Computed values

We ran r2SCAN meta-GGA on non-crystalline ZnO-Al2O3 (molar ratio 84.4:15.6) (remark: a learned potential made the glass) and found that its static dielectric constant is 10.985. We ran r2SCAN meta-GGA on non-crystalline Si0.51Al0.49O1.05N0.47 (remark: a learned potential made the glass) and found that its static dielectric constant is 7.55. We ran r2SCAN meta-GGA on non-crystalline Se61Sb27Si12 (remark: a learned potential made the glass) and found that its static dielectric constant is 17.485. When non-crystalline Se82Sb11S7 is calculated with r2SCAN+rVV10 (remark: a learned potential made the glass), the static dielectric constant is 12.9. We ran r2SCAN meta-GGA on non-crystalline Ta2O5-WO3-TiO2-TeO2 (molar ratio 30.7:26.1:14.4:28.8) (remark: a learned potential made the glass) and found that its static dielectric constant is 19.730. When non-crystalline B2O3-SiO2-P2O5 (molar ratio 31.1:48.5:20.5) is calculated with r2SCAN meta-GGA (remark: a learned potential made the glass), the static dielectric constant is 3.989. We ran r2SCAN meta-GGA on non-crystalline Zr0.68La0.32O1.45N0.26 (remark: a learned potential made the glass) and found that its static dielectric constant is 26.3. When amorphous Al43Sc29Hf28 oxide is calculated with r2SCAN meta-GGA (remark: a learned potential made the glass), the static dielectric constant is 15.647.